Calculated properties

compound & space group & functional & result \\
\hline
HfAgCu4 & F-43m & DFT-PBEsol & near-Fermi-level density of states (DOS, window half-width ≈ 0.2 eV) 0.537 states/eV per atom; arithmetic mean of the Voigt and Reuss shear moduli 75.23 GPa; Hill Young's modulus E_H 195.7 GPa; elastic constant C11 250.6 GPa; elastic constant C12 119.7 GPa; elastic constant C44 82.55 GPa \\
CuZnBi & F-43m & TASK & near-Fermi-level density of states (DOS, window half-width ≈ 0.2 eV) 0.267 states/eV per atom; Fermi velocity averaged over the Fermi surface 11.22 10⁵ m/s \\